Simulation summary

Crystal	Space group	Method	c_V(298 K) [J/(g K)]
rhombohedral Ca2ZnMoO6	R3	r2SCAN	0.584